DFT results

With r2SCAN, we obtain for (H$_{3}$O)Cs$_{3}$(SO$_{4}$)$_{2}$·H$_{2}$O (P1, no. 1) an E$_{f}$ of -1.60 eV/atom.
With r2SCAN, we obtain for IrAu$_{4}$Zn$_{5}$ (P4/m, no. 83) a net magnetic moment μ of 0.00 μB/atom.
With r2SCAN, we obtain for hexagonal NaNbTe2 (P63/mmc) an E$_{f}$ of -0.76 eV/atom.
Calculations on Cs$_{2}$Hg$_{3}$Te$_{4}$ (Pnma, no. 62) with HSE06 yield a computed lowest direct bandgap of 1.43 eV.